According to WC, Li3N [P6/mmm] has a conventional cell volume (4 atoms) of 44.93 Å³. According to DFT (r2SCAN), Na₃LiO₂ [Ibam] has a conventional cell volume of 319.0 Å³ and a number of formula units Z of 4. According to hybrid DFT (HSE06), MnGaAl [Amm2] (remark: doubtful) has a conventional cell volume of 216.6 Å³ and a number of formula units Z of 4. According to DFT-PBEsol, CoNiCu3 [Cm] has a conventional cell volume (10 atoms) of 109.0 Å³. According to SevenNet-0 (machine-learned potential), Cu₅Pb₂O₆ [P3̄1m] has a conventional cell volume (Z = 1) of 181.1 Å³. At the HSE06+D3 level, CsGaAlAsTe₂ [P222₁] shows a conventional cell volume (Z = 2) of 359.3 Å³. At the DFT (r2SCAN) level, AlHfBO5 [C2/c] shows a conventional cell volume of 284.8 Å³ and a number of formula units Z of 4. At the r2SCAN+U level, CsFeF₃ [Cmmm] shows a conventional cell volume of 155.8 Å³ and a number of formula units Z of 2. At the PET-MAD-S 1.6 (machine-learned potential) level, HfTiMo₂S₈ [C2/m] shows a conventional cell volume of 466.8 Å³ and a number of atoms in the cell of 24. At the DFT (r2SCAN) level, zinc-blende BP [F-43m] shows a conventional cell volume (8 atoms) of 93.50 Å³ and a volume per atom of 11.69 Å³. According to DFT-PBEsol, Hf₂Pt₂InSb [I4̄2d] has a conventional cell volume of 503.4 Å³, a number of formula units Z of 4 and a volume per atom of 20.97 Å³. At the PET-OMat-S (machine-learned potential) level, Fe₂Sn [Cmmm] (remark: doubtful: it relaxed to a cell whose proportions differ from the given one's by over 8%) shows a conventional cell volume (Z = 2) of 91.02 Å³. At the DFT-PBE level, LuScN₂ [P4/mmm] shows a conventional cell volume of 49.59 Å³ and a number of atoms in the cell of 4. According to WC, Rh2O3 [R-3c] has a conventional cell volume (hexagonal axes) of 316.0 Å³, a number of formula units Z of 6 and a volume per atom of 10.53 Å³. At the DFT (r2SCAN) level, ScRh₂PtB [P4/mmm] shows a conventional cell volume (Z = 1) of 70.72 Å³ and a volume per atom of 14.14 Å³. At the DFT-PBEsol level, Al₅As₄Sb [Cm] shows a conventional cell volume of 481.8 Å³ and a number of formula units Z of 2. According to revPBE, fluorite-type Si₂Ni has a conventional cell volume of 163.8 Å³ and a number of formula units Z of 4. According to MACE-MPA-0 (machine-learned potential), Au7Cu [C2/m] has a conventional cell volume of 279.2 Å³ and a number of atoms in the cell of 16. According to HISS, MoGeSi [I4mm] has a conventional cell volume (Z = 2) of 82.92 Å³. At the DFT (r2SCAN) level, Bi₂Se₂Te [I4/mmm] shows a conventional cell volume (Z = 2) of 306.9 Å³ and a volume per atom of 30.69 Å³. According to PET-OMAD-S (machine-learned potential), MgHfPtZn [P4₂/mmc] has a conventional cell volume (Z = 2) of 133.6 Å³. According to BEEF-vdW, CsTlCu2Cl4 [I222] has a conventional cell volume (16 atoms) of 561.5 Å³. At the DFT (r2SCAN) level, Na₂PdH₄ [I4/mmm] shows a conventional cell volume (Z = 2) of 181.0 Å³ and a volume per atom of 12.93 Å³. According to HISS, AgIn₂AlF₆ [Fm3̄m] has a conventional cell volume of 622.7 Å³ and a number of formula units Z of 4.